First-principles data

beta-cristobalite silicon dioxide (space group Fd-3m, cubic) by r2SCAN+D3(BJ) → conventional cell volume 410.8 Å³, number of formula units Z 8